formula; symmetry; theory; result
ScInSnI6; P312; r2SCAN+rVV10 shifted to the HSE06 gap; "refractive index at 589 nm (across c) 2.75; refractive index at 589 nm (along c) 2.58"
TaTi3S4Se4; P3m1; PBEsol; calculated band gap 0.0 eV